Simulation summary

When RuRhP [F-43m] is calculated with PET-OMAD-S (machine-learned potential) (remark: without LO-TO splitting), the ω_max(Γ) is 349 1/cm.